Computed values

At the r2SCAN meta-GGA level, YIn2Ga (No. 123) shows a ΔE_hull of 47 meV per atom, a cohesive energy (E_coh) of 3.45 eV atom⁻¹, a density of states at the Fermi energy of 0.44 per eV per atom, a Sommerfeld constant without mass enhancement of 4.16 mJ/(mol K²) and a D_calc of 7.06 g cm⁻³.